DFT results

Hf3NbCN3 (No. 47) was studied in DFT (LDA), where its theoretical band gap equals 0.00 eV.
Ca2CuZn5 (No. 63) was studied in DFT-r2SCAN, where its theoretical band gap equals 0.00 eV.
KBiTe2 (R-3m) was studied in DFT-HSE06, where its theoretical band gap equals 1.60 eV.
Within DFT-HSE06, SrCaU2O8 (No. 166) is found to have a theoretical band gap of 3.67 eV.
Within DFT-PBEsol, the (100) ZrFe4Si2 surface (No. 136) (3.4 Å thin film) is found to have a theoretical band gap of 0.00 eV.
Within DFT-HSE06, Rb2AgFeF6 (No. 225) is found to have a theoretical band gap of 3.47 eV.
Within DFT (LDA), NaCl-type strontium oxide (+1.6% (001) biaxial strain) is found to have a theoretical band gap of 3.03 eV. Measurements on unstrained SrO (Fm-3m) find a band gap of 5.77 eV.
rock salt ytterbium monoselenide was studied in revPBE+D3, where its theoretical band gap equals 0.00 eV. Experiment gives it an optical gap of 1.5 eV (optical absorption).
TiZn2Al5 (No. 12) (+2% biaxial strain parallel to (010), zero out-of-plane strain) was studied in PBEsol+DMFT, where its theoretical band gap equals 0.00 eV.
LiAgCl4 (No. 15) was studied in DFT-HSE06, where its theoretical band gap equals 1.66 eV.
InPu2Br6 (No. 162) was studied in r2SCAN+rVV10, where its theoretical band gap equals 0.27 eV.
The (010) surface of Au2Ag7Ga2 (C2/m) (12.0 Å film) was studied in DFT-HSE06, where its theoretical band gap equals 0.00 eV.
Within DFT-HSE06, vanadium dioxyfluoride (No. 1) is found to have a theoretical band gap of 2.96 eV.
Within DFT-HSE06, In2F3 (No. 2) is found to have a theoretical band gap of 0.77 eV.
Within HSEsol, Cd31GeSe24S8 (No. 8) is found to have a theoretical band gap of 1.05 eV.
Within DFT-HSE06, Mg3Cd3Se2Te4 (No. 156) (-0.5% (0001) biaxial strain) is found to have a theoretical band gap of 1.72 eV.
Within DD-RSH-CAM with spin-orbit coupling, HfSnO4 (No. 14) is found to have a theoretical band gap of 5.55 eV.
Ga3AlP4 (No. 115) was studied in DD-r2SCANH+SOC, where its theoretical band gap equals 2.40 eV.
Within HSE12s, TaW6 (R-3m) is found to have a theoretical band gap of 0.00 eV.
Within DFT-HSE06, a random solid solution of ZnO1−xSx (x = 0.031) (No. 216) is found to have a theoretical band gap of 2.35 eV.
Tl2ZnF4 (I4/mmm) was studied in TASK, where its theoretical band gap equals 5.42 eV.
Within TASK, La2CCl2 (No. 164) is found to have a theoretical band gap of 1.23 eV.
Within r2SCAN+SOC, TaPt (No. 63) (-1.5% (010) biaxial strain) is found to have a theoretical band gap of 0.00 eV. Experimentally, unstrained TaPt (phase not stated) has a band gap of 0 eV (a metal, no gap).
Ca2TeS (No. 166) was studied in DFT-HSE06, where its theoretical band gap equals 2.14 eV.